Compound & Symmetry & System & Functional & (+1/0) level relative to the valence band maximum [eV] & (0/-1) level relative to the valence band maximum [eV] \\
\hline
monoclinic HfO2 & P21/c & In on Hf's site next to Zr on Hf's site & PBE0 & 0.69 & 0.94 \\